DFT results

* BiAgP2S6 (#149): the Bethe-Salpeter equation (on r2SCAN's bands) lowest singlet exciton binding energy from the Bethe–Salpeter equation 0.325 eV, energy of the first bright exciton relative to the lowest singlet exciton 173 meV, energy of the first non-dark singlet exciton relative to the lowest singlet 173 meV, total oscillator strength per unit volume of the lowest-energy bright exciton 0.66 per nm³, polarization-maximized oscillator strength of the lowest bright excitonic transition 1.0 per nm³, exciton singlet–triplet splitting 47.3 meV
* KSnF3 (Pmmn): the Bethe-Salpeter equation (on r2SCAN's bands) lowest singlet exciton binding energy from the Bethe–Salpeter equation 1.478 eV, energy of the first bright exciton relative to the lowest singlet exciton 0.000 meV, energy of the first non-dark singlet exciton relative to the lowest singlet 0.000 meV, total oscillator strength per unit volume of the lowest-energy bright exciton 4.31 per nm³, polarization-maximized oscillator strength of the lowest bright excitonic transition 12.9 per nm³, exciton singlet–triplet splitting 1052.2 meV